Calculated properties

At the r²SCAN+rVV10 level, Na4CuAgAs2 [Pmma, orthorhombic] shows a unit cell volume (16 atoms) of 343.2 Å³ and a volume per atom of 21.45 Å³.

According to r²SCAN+rVV10, BaSbF [I4/mmm, tetragonal] has a unit cell volume (Z = 4) of 339.8 Å³.

According to SevenNet-0 (machine-learned potential), Cs2PbSnI6 [Pmc21, orthorhombic] has a unit cell volume of 972.1 Å³ and a number of atoms in the cell of 20.

According to rev-vdW-DF2, Cu2TiCl6 [R3, rhombohedral] has a unit cell volume (hexagonal axes) of 586.0 Å³ and a number of formula units Z of 3.

At the DFT (LDA) level, tin monoxide [P213, cubic] shows a conventional cell volume (8 atoms) of 136.8 Å³ and a volume per atom of 17.10 Å³.

According to r²SCAN+rVV10, germanium selenide [R-3m, rhombohedral] has a unit-cell volume (hexagonal axes, 12 atoms) of 286.0 Å³ and a volume per atom of 23.83 Å³.

According to DFT-PBE, Sn5SSe2Te2 [Imm2, orthorhombic] has a volume of the conventional unit cell of 604.0 Å³ and a number of formula units Z of 2.

At the MACE-MPA-0 (machine-learned potential) level, aluminum titanate [Pnnm, orthorhombic] shows a cell volume of 388.2 Å³, a number of formula units Z of 4 and a volume per atom of 12.13 Å³.